DFT results

According to optB86b-vdW, Mg₂Al₂S₅ (magnesium aluminum sulfide) (space group P3̄m1) has a density of 2.43 g/cm³ and an energy above competing phases of 35 meV/atom.
According to r2SCAN+rVV10, Li₂CuSb (lithium copper antimonide) (space group F4̄3m) has a density of 5.36 g/cm³, an energy above competing phases of 32 meV/atom and a cohesive energy of 3.01 eV/atom.
According to r2SCAN, YRu₂Si₂ (yttrium ruthenium silicide) (space group I4/mmm) has a density of 6.97 g/cm³, an energy above competing phases of -171 meV/atom, a cohesive energy of 6.18 eV/atom and a states at Fermi level of 0.42 per eV per atom.
According to r2SCAN, nickel hexacyanoplatinate (NiPt(CN)₆) (space group Fm3̄m) has a density of 2.42 g/cm³, an energy above competing phases of 349 meV/atom and a cohesive energy of 5.73 eV/atom.
According to r2SCAN, Y₄Sc₅Zr₂Rh₉B₁₆ (space group P6̄m2) has a density of 6.78 g/cm³, an energy above competing phases of 44 meV/atom, a cohesive energy of 6.30 eV/atom and a states at Fermi level of 0.40 per eV per atom.
At the r2SCAN+rVV10 level, amorphous La66Hf17Zr17 oxide (remark: a learned potential made the glass) shows a density of 6.662 g/cm³, a Young's modulus of 96.538 GPa, a mean coordination of the cations of 6.595, a mean bond length of 2.365 Å and a formation energy of -3.725 eV/atom.
At the r2SCAN+rVV10 level, LaBiPdS₅ (lanthanum bismuth palladium sulfide) (space group P2₁/c) shows a density of 5.76 g/cm³, an energy above competing phases of 140 meV/atom and a cohesive energy of 4.27 eV/atom.
At the r2SCAN level, intermetallic NiPd₃Pt₂ (space group P4/mmm) shows a density of 14.76 g/cm³, an energy above competing phases of 1 meV/atom, a cohesive energy of 4.80 eV/atom and a states at Fermi level of 1.01 per eV per atom.
According to r2SCAN, SrNiF₆ (strontium nickel fluoride) (space group R3̄) has a density of 4.03 g/cm³, an energy above competing phases of 37 meV/atom and a cohesive energy of 4.17 eV/atom.
According to r2SCAN+rVV10, Cu₅TeS₄ (space group R3̄m) has a density of 5.29 g/cm³, an energy above competing phases of 24 meV/atom, a cohesive energy of 3.77 eV/atom and a states at Fermi level of 0.64 per eV per atom.
According to r2SCAN+U, Cu₂MgO₄ (copper magnesium oxide) (space group I4₁/amd) has a density of 4.57 g/cm³ and an energy above competing phases of 102 meV/atom.
According to r2SCAN+rVV10, Cu₅Se₃ (copper selenide) (space group P4₂2₁2) has a density of 6.93 g/cm³, an energy above competing phases of 31 meV/atom, a cohesive energy of 3.74 eV/atom and a states at Fermi level of 0.60 per eV per atom.
According to PBEsol, intermetallic Co₅Ir₂ (space group C2/m) has a density of 14.22 g/cm³, a mean distance to the nearest neighbour of 2.499 Å, a lattice constant a of 7.962 Å, a lattice constant b of 3.546 Å, a lattice constant c of 5.673 Å and a β of the conventional cell of 97.86 °.
At the r2SCAN+U+rVV10 level, Mn₂WO₇ (manganese tungsten oxide) (space group P3c1) shows a density of 6.73 g/cm³ and an energy above competing phases of 58 meV/atom.
At the r2SCAN level, Y₂Be₃Si₅ (yttrium beryllium silicide) (space group P3̄m1) shows a density of 3.32 g/cm³, an energy above competing phases of 204 meV/atom, a cohesive energy of 4.55 eV/atom and a states at Fermi level of 0.15 per eV per atom.
According to r2SCAN, a random mixed crystal of Zn₀.₈₇₅Ru₀.₁₂₅O (space group P6₃mc) has a density of 6.03 g/cm³.
At the a learned potential level, amorphous As₂₀Ge₁₀S₁₂.₆Se₅₇.₄ shows a density of 3.848 g/cm³, a number density of 32.356 atoms/nm³ and a mean coordination of 2.404.
At the r2SCAN+rVV10 level, Fe₄VSe₅ (iron vanadium selenide) (space group P4/n) shows a density of 5.38 g/cm³, an energy above competing phases of 72 meV/atom and a cohesive energy of 4.27 eV/atom.
At the r2SCAN level, intermetallic SrPtAuSn₂ (space group P4/nmm) shows a density of 9.92 g/cm³.
According to a learned potential, amorphous Al₀.₆₉Si₀.₃₁O₁.₆₅₅ has a density of 2.697 g/cm³, a number density of 80.159 atoms/nm³ and a mean coordination of the cations of 4.300.
At the r2SCAN+rVV10 level, LuSb₃O₉ (space group Cc) shows a density of 6.72 g/cm³, an energy above competing phases of 213 meV/atom and a cohesive energy of 4.76 eV/atom.
According to r2SCAN+rVV10, AgBi₂GaO₅ (silver bismuth gallium oxide) (space group P4/nmm) has a density of 8.55 g/cm³, an energy above competing phases of 204 meV/atom and a cohesive energy of 4.03 eV/atom.
According to r2SCAN, intermetallic FeCoNi₃ (space group P4/mmm) has a density of 8.93 g/cm³, an energy above competing phases of 23 meV/atom, a cohesive energy of 4.75 eV/atom and a states at Fermi level of 0.55 per eV per atom.
At the r2SCAN level, intermetallic HoIr (space group Pm3̄m) shows a density of 15.3 g/cm³.